Computed values

orthorhombic perovskite FeO$_{3}$Tb
functional: r2SCAN+U
single-crystal elastic constant C44: 91.6 GPa
single-crystal elastic constant C55: 85.0 GPa
single-crystal elastic constant C66: 120 GPa

melt-quenched amorphous Ge$_{37}$Se$_{13}$Te$_{50}$
functional: r2SCAN+rVV10
remark: a learned potential made the glass; this method failed its lab check; its conductivities tend to be low
100 K thermal conductivity by the Allen-Feldman (AF) method: 0.132 W m-1 K-1
150 K thermal conductivity by the Allen-Feldman (AF) method: 0.138 W m-1 K-1
200 K thermal conductivity by the Allen-Feldman (AF) method: 0.140 W m-1 K-1
250 K thermal conductivity by the Allen-Feldman (AF) method: 0.141 W m-1 K-1
400 K thermal conductivity by the Allen-Feldman (AF) method: 0.142 W m-1 K-1
500 K thermal conductivity by the Allen-Feldman (AF) method: 0.142 W m-1 K-1

AgGeNO [Pmc2$_{1}$, #26]
functional: r2SCAN+D3(BJ)-ATM
harmonic mean of the directional hole effective masses: 0.919 m₀
highest Γ-point phonon frequency of the simulation cell: 894.6 cm-1

Ba$_{2}$O$_{2}$Sb$_{2}$Se$_{3}$ [C2/m, #12]
functional: HSE06 + spin-orbit coupling
thermopower S (undoped, T = 900 K): -41 μV/K